{"compound": "orthorhombic Na3B20", "space_group": "No. 65", "method": "r²SCAN", "bare plasma frequency ωpl [eV]": 2.93, "root-mean-square Fermi velocity [×10⁵ m/s]": 6.10, "resistivity–mean free path product (ρλ) [×10⁻¹⁶ Ω m²]": 38.3, "plasma frequency along the direction where it is lowest [eV]": 2.13, "largest principal value of ωp [eV]": 4.04, "resistivity–mean free path product along the best axis [×10⁻¹⁶ Ω m²]": 24.8}
{"compound": "tetragonal Ga2Rh2Ba", "space_group": "No. 139", "method": "r²SCAN", "bare plasma frequency ωpl [eV]": 2.71, "root-mean-square Fermi velocity [×10⁵ m/s]": 4.42, "resistivity–mean free path product (ρλ) [×10⁻¹⁶ Ω m²]": 32.6, "plasma frequency along the direction where it is lowest [eV]": 2.71, "largest principal value of ωp [eV]": 2.72, "resistivity–mean free path product along the best axis [×10⁻¹⁶ Ω m²]": 28.3}
{"compound": "Fr2AgBr4", "space_group": "I4/mmm", "method": "r2SCAN+rVV10", "bare plasma frequency ωpl [eV]": 1.63, "root-mean-square Fermi velocity [×10⁵ m/s]": 2.90, "resistivity–mean free path product (ρλ) [×10⁻¹⁶ Ω m²]": 61.5, "plasma frequency along the direction where it is lowest [eV]": 0.35, "largest principal value of ωp [eV]": 1.98, "resistivity–mean free path product along the best axis [×10⁻¹⁶ Ω m²]": 42.0}
{"compound": "hexagonal In2CoSc3Y3", "space_group": "No. 189", "method": "r²SCAN", "bare plasma frequency ωpl [eV]": 2.70, "root-mean-square Fermi velocity [×10⁵ m/s]": 3.29, "resistivity–mean free path product (ρλ) [×10⁻¹⁶ Ω m²]": 25.1, "plasma frequency along the direction where it is lowest [eV]": 1.82, "largest principal value of ωp [eV]": 3.90, "resistivity–mean free path product along the best axis [×10⁻¹⁶ Ω m²]": 13.5}
{"compound": "tetragonal Pd2CaSr", "space_group": "No. 123", "method": "r²SCAN", "bare plasma frequency ωpl [eV]": 3.58, "root-mean-square Fermi velocity [×10⁵ m/s]": 5.57, "resistivity–mean free path product (ρλ) [×10⁻¹⁶ Ω m²]": 24.8, "plasma frequency along the direction where it is lowest [eV]": 3.39, "largest principal value of ωp [eV]": 3.92, "resistivity–mean free path product along the best axis [×10⁻¹⁶ Ω m²]": 22.2}
{"compound": "hexagonal Sn2Ni3Mg", "space_group": "No. 191", "method": "r²SCAN", "bare plasma frequency ωpl [eV]": 4.43, "root-mean-square Fermi velocity [×10⁵ m/s]": 4.38, "resistivity–mean free path product (ρλ) [×10⁻¹⁶ Ω m²]": 12.6, "plasma frequency along the direction where it is lowest [eV]": 3.45, "largest principal value of ωp [eV]": 5.91, "resistivity–mean free path product along the best axis [×10⁻¹⁶ Ω m²]": 8.24}
{"compound": "orthorhombic Zn3Pt2RhZr2Y", "space_group": "No. 38", "method": "r²SCAN", "bare plasma frequency ωpl [eV]": 3.60, "root-mean-square Fermi velocity [×10⁵ m/s]": 3.42, "resistivity–mean free path product (ρλ) [×10⁻¹⁶ Ω m²]": 13.7, "plasma frequency along the direction where it is lowest [eV]": 3.13, "largest principal value of ωp [eV]": 4.36, "resistivity–mean free path product along the best axis [×10⁻¹⁶ Ω m²]": 9.92}
{"compound": "tetragonal In4Mg4Ba5", "space_group": "No. 87", "method": "r²SCAN", "bare plasma frequency ωpl [eV]": 2.21, "root-mean-square Fermi velocity [×10⁵ m/s]": 2.97, "resistivity–mean free path product (ρλ) [×10⁻¹⁶ Ω m²]": 32.6, "plasma frequency along the direction where it is lowest [eV]": 1.98, "largest principal value of ωp [eV]": 2.62, "resistivity–mean free path product along the best axis [×10⁻¹⁶ Ω m²]": 24.1}
{"compound": "tetragonal SnVLa", "space_group": "No. 129", "method": "r²SCAN", "bare plasma frequency ωpl [eV]": 1.37, "root-mean-square Fermi velocity [×10⁵ m/s]": 2.71, "resistivity–mean free path product (ρλ) [×10⁻¹⁶ Ω m²]": 80.4, "plasma frequency along the direction where it is lowest [eV]": 0.99, "largest principal value of ωp [eV]": 1.52, "resistivity–mean free path product along the best axis [×10⁻¹⁶ Ω m²]": 70.8}
{"compound": "monoclinic RuZrSc3", "space_group": "No. 12", "method": "r²SCAN", "bare plasma frequency ωpl [eV]": 2.14, "root-mean-square Fermi velocity [×10⁵ m/s]": 2.32, "resistivity–mean free path product (ρλ) [×10⁻¹⁶ Ω m²]": 26.9, "plasma frequency along the direction where it is lowest [eV]": 1.62, "largest principal value of ωp [eV]": 2.54, "resistivity–mean free path product along the best axis [×10⁻¹⁶ Ω m²]": 18.8}
{"compound": "monoclinic AuRhLa", "space_group": "No. 14", "method": "r²SCAN", "bare plasma frequency ωpl [eV]": 2.43, "root-mean-square Fermi velocity [×10⁵ m/s]": 3.47, "resistivity–mean free path product (ρλ) [×10⁻¹⁶ Ω m²]": 31.1, "plasma frequency along the direction where it is lowest [eV]": 2.00, "largest principal value of ωp [eV]": 2.76, "resistivity–mean free path product along the best axis [×10⁻¹⁶ Ω m²]": 24.7}
{"compound": "La6RhIr2", "space_group": "C2/c", "method": "r²SCAN", "bare plasma frequency ωpl [eV]": 2.04, "root-mean-square Fermi velocity [×10⁵ m/s]": 2.65, "resistivity–mean free path product (ρλ) [×10⁻¹⁶ Ω m²]": 33.9, "plasma frequency along the direction where it is lowest [eV]": 1.91, "largest principal value of ωp [eV]": 2.17, "resistivity–mean free path product along the best axis [×10⁻¹⁶ Ω m²]": 30.6}
{"compound": "tetragonal Ir2MgSi", "space_group": "No. 123", "method": "r²SCAN", "bare plasma frequency ωpl [eV]": 5.87, "root-mean-square Fermi velocity [×10⁵ m/s]": 7.35, "resistivity–mean free path product (ρλ) [×10⁻¹⁶ Ω m²]": 11.9, "plasma frequency along the direction where it is lowest [eV]": 5.77, "largest principal value of ωp [eV]": 6.07, "resistivity–mean free path product along the best axis [×10⁻¹⁶ Ω m²]": 8.52}
{"compound": "Ba2Pt5Au5", "space_group": "Pmmm", "method": "r²SCAN", "bare plasma frequency ωpl [eV]": 3.89, "root-mean-square Fermi velocity [×10⁵ m/s]": 5.57, "resistivity–mean free path product (ρλ) [×10⁻¹⁶ Ω m²]": 20.4, "plasma frequency along the direction where it is lowest [eV]": 3.21, "largest principal value of ωp [eV]": 4.71, "resistivity–mean free path product along the best axis [×10⁻¹⁶ Ω m²]": 16.0}
{"compound": "orthorhombic Cu5RuZr6", "space_group": "No. 65", "method": "r²SCAN", "bare plasma frequency ωpl [eV]": 3.45, "root-mean-square Fermi velocity [×10⁵ m/s]": 3.03, "resistivity–mean free path product (ρλ) [×10⁻¹⁶ Ω m²]": 13.9, "plasma frequency along the direction where it is lowest [eV]": 3.37, "largest principal value of ωp [eV]": 3.49, "resistivity–mean free path product along the best axis [×10⁻¹⁶ Ω m²]": 13.7}
{"compound": "tetragonal ZnCuTe2", "space_group": "No. 122", "method": "r2SCAN+rVV10", "bare plasma frequency ωpl [eV]": 3.99, "root-mean-square Fermi velocity [×10⁵ m/s]": 5.00, "resistivity–mean free path product (ρλ) [×10⁻¹⁶ Ω m²]": 17.0, "plasma frequency along the direction where it is lowest [eV]": 3.83, "largest principal value of ωp [eV]": 4.31, "resistivity–mean free path product along the best axis [×10⁻¹⁶ Ω m²]": 15.7}